According to r²SCAN+rVV10, La0.75Mg0.25OxNy glass (N/(N+O) = 0.13) (remark: a learned potential made the glass) has a harmonic heat capacity at 100 K of 0.182 J/(g K), a harmonic heat capacity at 150 K of 0.258 J/(g K), a harmonic heat capacity at 200 K of 0.310 J/(g K), a harmonic heat capacity at 250 K of 0.345 J/(g K), a harmonic heat capacity at 300 K of 0.368 J/(g K) and a harmonic heat capacity at 400 K of 0.395 J/(g K).

According to r²SCAN+rVV10, Si0.56Al0.3B0.14O1.78 glass (remark: a learned potential made the glass) has a harmonic heat capacity at 500 K of 1.01 J/(g K) and a harmonic heat capacity at 600 K of 1.07 J/(g K).

According to r2SCAN, B15Co52Fe33 glass (remark: a learned potential made the glass) has a harmonic heat capacity at 100 K of 0.233 J/(g K), a harmonic heat capacity at 150 K of 0.325 J/(g K), a harmonic heat capacity at 200 K of 0.379 J/(g K), a harmonic heat capacity at 250 K of 0.411 J/(g K), a harmonic heat capacity at 300 K of 0.432 J/(g K) and a harmonic heat capacity at 400 K of 0.456 J/(g K).

According to r²SCAN+rVV10, La0.54Hf0.46OxNy glass (N/(N+O) = 0.33) (remark: a learned potential made the glass) has a harmonic heat capacity at 500 K of 0.317 J/(g K) and a harmonic heat capacity at 600 K of 0.325 J/(g K).

At the r²SCAN+rVV10 level, In15S85 glass (remark: a learned potential made the glass) shows a harmonic heat capacity at 500 K of 0.537 J/(g K) and a harmonic heat capacity at 600 K of 0.544 J/(g K).

At the r²SCAN+rVV10 level, Hf0.88Ba0.12OxNy glass (N/(N+O) = 0.41) (remark: a learned potential made the glass) shows a harmonic heat capacity at 100 K of 0.115 J/(g K), a harmonic heat capacity at 150 K of 0.163 J/(g K), a harmonic heat capacity at 200 K of 0.200 J/(g K), a harmonic heat capacity at 250 K of 0.228 J/(g K), a harmonic heat capacity at 300 K of 0.249 J/(g K) and a harmonic heat capacity at 400 K of 0.276 J/(g K).

At the r²SCAN+rVV10 level, B0.46N0.46H0.08 glass (mass density 2.595 g cm⁻³) (remark: a learned potential made the glass) shows a harmonic heat capacity at 500 K of 1.38 J/(g K) and a harmonic heat capacity at 600 K of 1.55 J/(g K).

At the r2SCAN level, Si16Ta14Zr70 glass (remark: a learned potential made the glass) shows a harmonic heat capacity at 500 K of 0.261 J/(g K) and a harmonic heat capacity at 600 K of 0.262 J/(g K).

According to r2SCAN, amorphous W65Si35 (remark: a learned potential made the glass) has a harmonic heat capacity at 500 K of 0.186 J/(g K) and a harmonic heat capacity at 600 K of 0.188 J/(g K).

At the r²SCAN+rVV10 level, amorphous B47Al33Si20 oxynitride with 45% N (remark: a learned potential made the glass) shows a harmonic heat capacity at 500 K of 1.10 J/(g K) and a harmonic heat capacity at 600 K of 1.18 J/(g K).

According to r²SCAN+rVV10, Sb16Se75Sn9 glass (remark: a learned potential made the glass) has a harmonic heat capacity at 100 K of 0.209 J/(g K), a harmonic heat capacity at 150 K of 0.241 J/(g K), a harmonic heat capacity at 200 K of 0.256 J/(g K), a harmonic heat capacity at 250 K of 0.264 J/(g K), a harmonic heat capacity at 300 K of 0.268 J/(g K) and a harmonic heat capacity at 400 K of 0.273 J/(g K).

According to r²SCAN+rVV10, amorphous Si67P23Al10 oxide (remark: a learned potential made the glass; the cells have voids) has a harmonic heat capacity at 100 K of 0.266 J/(g K), a harmonic heat capacity at 150 K of 0.414 J/(g K), a harmonic heat capacity at 200 K of 0.540 J/(g K), a harmonic heat capacity at 250 K of 0.645 J/(g K), a harmonic heat capacity at 300 K of 0.734 J/(g K) and a harmonic heat capacity at 400 K of 0.871 J/(g K).

According to r²SCAN+rVV10, amorphous Al73Ge27 oxide (remark: a learned potential made the glass) has a harmonic heat capacity at 500 K of 0.842 J/(g K) and a harmonic heat capacity at 600 K of 0.885 J/(g K).

At the r²SCAN+rVV10 level, Hf0.48Y0.2Al0.17La0.15OxNy glass (N/(N+O) = 0.5) (remark: a learned potential made the glass) shows a harmonic heat capacity at 500 K of 0.356 J/(g K) and a harmonic heat capacity at 600 K of 0.368 J/(g K).

According to r²SCAN+rVV10, B0.5Si0.5OxNy glass (N/(N+O) = 0.3) (remark: a learned potential made the glass; the cells have voids) has a harmonic heat capacity at 100 K of 0.249 J/(g K), a harmonic heat capacity at 150 K of 0.403 J/(g K), a harmonic heat capacity at 200 K of 0.543 J/(g K), a harmonic heat capacity at 250 K of 0.668 J/(g K), a harmonic heat capacity at 300 K of 0.777 J/(g K) and a harmonic heat capacity at 400 K of 0.951 J/(g K).

At the r²SCAN+rVV10 level, Zr0.5Ti0.3La0.2O1.9 glass (remark: a learned potential made the glass) shows a harmonic heat capacity at 500 K of 0.549 J/(g K) and a harmonic heat capacity at 600 K of 0.567 J/(g K).